Simulation summary

| formula | symmetry | functional | result |
|---|---|---|---|
| In5Al3N8 | Cm | DFT (PBEsol) | cell volume V 429.0 Å³; number of formula units Z 2; volume per atom 13.41 Å³ |
| PbZnTe₂ | #115 | WC | cell volume V 294.2 Å³; number of atoms in the cell 8; volume per atom 36.77 Å³ |